Q: What does PBEsol give for SnSiGe2 (R3m)?
A: The conventional cell volume (hexagonal axes) is 595.1 Å³, the number of formula units Z is 6 and the volume per atom is 24.80 Å³.